DFT results

Q: What does r²SCAN+rVV10 give for HfCs4O4 (Ibam)?
A: The total spin moment is 0.00 μB per formula unit.

Q: What does r2SCAN meta-GGA give for Ba2Ge (P-62m)?
A: The total spin moment is 0.00 μB per formula unit.

Q: What does DFT-LDA give for Cd2SnFe3 (P4/mmm) (remark: doubtful: it relaxed to a cell whose proportions differ from the given one's by over 8%; another spin order may be lower)?
A: The total spin moment is 5.34 μB per formula unit.

Q: What does r2SCAN meta-GGA give for MnAl5 (P6322)?
A: The total spin moment is 0.00 μB per formula unit.

Q: What does r2SCAN meta-GGA give for Hg3Pd7Mg2 (I4/mmm)?
A: The total spin moment is 0.00 μB per formula unit.

Task: estimate the r2SCAN meta-GGA result for ScCoSi3 (Cmmm).
Answer: total spin moment 0.00 μB per formula unit

Q: What does r²SCAN+D4 give for NbTaO5 (Cc)?
A: The total spin moment is 0.00 μB per formula unit.

Q: What does DFT (PBEsol) give for Fe2LaSi2N (Cmmm) (remark: not the ground state)?
A: The total spin moment is 0.00 μB per formula unit.

Q: What does r2SCAN meta-GGA give for ScTi2Zn2 (C2/m)?
A: The total spin moment is 0.00 μB per formula unit.

Task: estimate the r²SCANh result for Cu24As7PoS31Cl (Cm).
Answer: total spin moment 0.00 μB per formula unit

Q: What does r²SCAN+rVV10 give for MgAl2SnSb4 (I-4)?
A: The total spin moment is 0.00 μB per formula unit.

Q: What does r2SCAN meta-GGA give for GeSiHI (P3m1)?
A: The total spin moment is 0.00 μB per formula unit.

Q: What does r2SCAN meta-GGA give for CaCO3 (C2/c)?
A: The total spin moment is 0.00 μB per formula unit.

Q: What does DFT (PBEsol) give for vanadium(III) fluoride (Pm-3m)?
A: The total spin moment is 2.0 μB per formula unit.

Q: What does r2SCAN meta-GGA give for Ti2Si3Se (Cmcm)?
A: The total spin moment is 0.00 μB per formula unit.

Q: What does r2SCAN meta-GGA give for Ag3Pt4Ir (P3m1) (remark: doubtful; another spin order may be lower)?
A: The total spin moment is 1.18 μB per formula unit.

Q: What does HSE06 hybrid DFT give for NaBa5GeBiO2 (Pnnm)?
A: The total spin moment is 0.00 μB per formula unit.

Task: estimate the r2SCAN meta-GGA result for AlTlCs2H6 (Fm-3m).
Answer: total spin moment 0.00 μB per formula unit

Task: estimate the r²SCAN+rVV10 result for Cu2NiCoMoNb3 (Pmm2) (remark: another spin order may be lower).
Answer: total spin moment 0.67 μB per formula unit

Task: estimate the DFT (PBEsol) result for Ni2CdO4 (I4_1/amd).
Answer: total spin moment 1.98 μB per formula unit

Q: What does r2SCAN meta-GGA give for CuPdLi (P4mm)?
A: The total spin moment is 0.00 μB per formula unit.

Q: What does PW91 give for NiCo2Pt (P3m1) (remark: another spin order may be lower)?
A: The total spin moment is 4.54 μB per formula unit.

Task: estimate the r2SCAN meta-GGA result for NaNbVI6 (P42/m).
Answer: total spin moment 5.00 μB per formula unit

Task: estimate the DFT (PBEsol) result for L10 NiFe (P4/mmm).
Answer: total spin moment 3.20 μB per formula unit